Simulation summary

| formula | space group | case | theory | remark | result |
|---|---|---|---|---|---|
| HfI₂Se₂ | P1̄, No. 2 | - | DFT (LDA) | doubtful: it includes the strain energy of another functional's geometry | heat of formation -1.06 eV per atom |
| CoFe₇ | Im3̄m, No. 229 | double counting: fixed, kelvin: 600 | r²SCAN+DMFT at 600 K with a fixed double counting, paramagnetic | - | energy gap from paramagnetic DMFT 0.0 eV |
| Al₃BaIr₂ | Cmcm, No. 63 | - | DFT (r2SCAN) | - | C11 138 GPa; C12 92.7 GPa; C13 49.4 GPa; C22 167 GPa; C23 85.8 GPa; C33 273 GPa |
| GeSi | I2₁2₁2₁, No. 24 | - | DFT (r2SCAN) | - | average volume per atom 21.4 A^3/atom |